magnesium cadmium zinc oxide (Mg14CdZnO16) (Pmmm) | r²SCAN | shortest Mg–O bond length: 2.00 Å | shortest Zn–O bond length: 2.00 Å | shortest Cd–O bond length: 2.13 Å